DFT results

We ran r2SCAN+rVV10 on K2Se3 (space group Immm) and found that its calculated Kane energy of the transition across the least direct gap is 0.00 eV.

When tetragonal Zn₂CaBa₂As₂F₄ (space group I4/mmm, no. 139) (gap: G0W0, wavelength: 193, thickness: 500) is calculated with r²SCAN, the calculated Kane energy of the transition across the least direct gap is 0.00 eV.

When tetragonal MoCr₂O₆ (space group P4₂/mnm, no. 136) (gap: G0W0, wavelength: 589, thickness: 500) is calculated with r2SCAN+U, the calculated Kane energy of the transition across the least direct gap is 0.01 eV.